InAl2As3 in Cm / DFT (PBEsol) / directionally averaged hole effective mass (harmonic mean): 0.174 m_0